DFT results

Compound  Symmetry  Case  Method  Remark  Result
HgLiN  F-43m  -  DFT (r2SCAN)  -  calculated bandgap 0.00 eV
SnLa2Se5  Pbam  -  r²SCAN+rVV10  -  resistivity–mean free path product along the worst axis 613 ×10⁻¹⁶ Ω m²
PdSrBa14  Amm2  -  DFT (r2SCAN)  -  number of electrons outside the atoms per formula unit 0.02
Zn17MgY  R3m  -  DFT (r2SCAN)  -  incompressibility 87 GPa
HfP2O6F2  P-3m1  -  SevenNet-l3i5+D3(BJ) (machine-learned potential)  -  average volume per atom 14.1 A^3/atom
Ir3RhLa2Sb4  P-4m2  -  DFT (r2SCAN)  -  log-log slope of magnetic moment versus volume 2.39; modulus of hydrostatic compression 135 GPa
CoFeRu4Sc6  P4/mmm  1 + 1 superlattice  WC  doubtful  D(E) averaged from about 0.4 eV below to about 0.4 eV above E_F 0.861 states/eV per atom
Fe2GdBa3O9  P3m1  -  r²SCAN+U  -  calculated E_g^dir 0.43 eV
Ta2HfC3  Immm  -  PBEsol + SOC  -  superconducting transition temperature for μ* = 0.10 5.8 K; superconducting transition temperature for μ* = 0.16 2.4 K
CrTi3C2As2  P3m1  -  DFT (r2SCAN)  metallic, and in good metals electrons carry most of the heat  B/G ratio 1.56; compressional wave velocity 7.21 km s⁻¹; shear sound velocity 4.24 km s⁻¹; average speed of sound 4.70 km s⁻¹; Debye temperature θ_D 596 K; lower limit of lattice thermal conductivity 1.6 W/(m K)
Cu3CaBa2O6  P4/mmm  -  r²SCAN+U  -  average Bader charge of Ba 1.55 e; average Bader charge of Ca 1.58 e; average Bader charge of Cu 0.90 e; average Bader charge of O -1.23 e
SnGe2F6  C2/c  -  r²SCAN+rVV10  -  5s-projected electron count per Sn site in the occupied bands 1.8; occupied Sn 5s band center relative to the valence band maximum -3.46 eV; 5p-projected electron count per Sn site in the occupied bands 0.8; occupied Sn 5p band center relative to the valence band maximum -4.12 eV; 4s-projected electron count per Ge site in the occupied bands 1.6; occupied Ge 4s band center relative to the valence band maximum -3.97 eV